Computed values

r²SCAN predicts that Ti2ZnBi (space group I4/mmm) has a total magnetic moment per formula unit of 0.00 μ_B.